DFT results

formula, symmetry, case, functional, remark, result, lab value
ferroelectric orthorhombic HfO2, -, H at an interstitial site complexed with a vacancy on the O sublattice, HSE06, -, E_bind (positive if bound) for Fermi level at the host's own trapped hole's level -0.13 eV, -
SrO2, Cmcm, +2.25% uniaxial strain along [001], r2SCAN, -, "softest optical mode frequency at q = 0 (negative if unstable) 91.04 cm^-1; orientationally averaged electronic relative permittivity εr,∞ 2.668; mean long-wavelength refractive index 1.633", -
hexagonal Co1 Ga1 U1, "P-62m, No. 189", -, TM, -, N(E) within ~0.2 eV of EF 1.121 states/eV per atom; spin polarization around the Fermi energy 35.23 %; largest on-site spin moment 1.529 Bohr magnetons, -
tetragonal Cl1 F1 Yb1, "P4/nmm, No. 129", at 12 GPa, HSE06, -, absorption edge at α = 10 μm⁻¹ 9.074 eV; reflectance at 589 nm 8.063 %; n(589 nm) 1.793; Im(ñ) at 589 nm 0.000; n(193 nm) 1.978; Im(ñ) at 193 nm 0.000, -
Y2V2O7, Fd-3m, -, r2SCAN+U, -, maximum local moment m_max 0.85 Bohr magnetons; magnetization 0.19 T; energetic preference for ferromagnetism over the lowest-lying alternative ordering 6 meV per magnetic atom, -
tetragonal ordered YIr2Ge0.5Si1.5, "P-4m2, No. 115", 193Ir Mössbauer spectrum, r2SCAN, -, average isomer shift relative to Ir metal 0.61 mm/s, -
tetragonal In5 Mg1 Zr2, "P4/mmm, No. 123", -, r2SCAN, -, incompressibility 81 GPa, -
tetragonal Ag1 Sc1 Te2, "I-42d, No. 122", -, SCAN, doubtful: it includes the strain energy of another functional's geometry, formation energy -0.74 eV atom⁻¹, -
"P63mc AlN(0001)B/P63mc ZnO(0001)A heterojunction, lattice match 3", -, -, r2SCAN+rVV10 with HSE06 band edges, this method missed its lab check, Ec(AlN) - Ec(ZnO) 2.42 eV, "the interface of AlN with ZnO: conduction band offset = 3.3 eV (AlN's edge is the higher, film, ZnO grown by plasma-enhanced MBE, XPS)"
hexagonal Ca1 La1 Pt4 Sn2, "P-6m2, No. 187", -, r2SCAN, -, resistivity–mean free path product along the worst axis 18.0 ×10⁻¹⁶ Ω m², -
monoclinic C11H17NO, "C2, No. 5", -, r2SCAN+rVV10, -, electron DOS effective mass 8.4 m₀; effective density of states at the conduction band edge at 300 K 6.1e+20 cm⁻³; splitting between the lowest and second-lowest conduction bands 0.00 eV; effective mass (holes) 12 m₀; valence-band density-of-states effective mass 7.3 m₀; effective valence band density of states (300 K) 5e+20 cm⁻³, -
SrCu4Ge2, Cmmm, -, r2SCAN, -, CIELAB lightness L* 78; CIELAB red-green coordinate a* 1; CIE 1976 b* coordinate 9; CIELAB chroma C* 9, -
rhombohedral Ag9 Ca2 Y1, "R-3m, No. 166", -, r2SCAN, -, EFG Vzz (Ca) -0.25 ×10²¹ V/m²; (Vxx − Vyy)/Vzz at the Ca site 0.00; Ca quadrupolar coupling constant CQ (absolute value) 0.243 MHz; highest NQR transition frequency for Ca 0.052 MHz; EFG Vzz (Y) 5.90 ×10²¹ V/m²; (Vxx − Vyy)/Vzz at the Y site 0.00, -
YMoRu, Imma, -, r2SCAN, -, "ħω_p (intraband, unscreened) 4.87 eV; minimum Drude plasma frequency over polarization directions 4.29 eV; lowest-energy plasmon 10.96 eV; localised surface plasmon Q factor (−ε1/ε2) for 633 nm light 0.20; solar energy absorption of an opaque layer 34 %; T_vis of a 10 nm film 13 %", -
triclinic Cl11 K1 Nb2, "P-1, No. 2", -, r2SCAN+rVV10, -, shortest Nb–Cl bond length 2.26 Å; shortest K–Cl bond length 3.16 Å, -
tetragonal Bi2 O4 Te1 Y1, "P4/mmm, No. 123", -, r2SCAN, -, reflectivity for light of wavelength 450 nm 20 %; reflectivity for light of wavelength 550 nm 13 %; reflectivity for light of wavelength 633 nm 13 %; reflectivity for light of wavelength 650 nm 13 %, -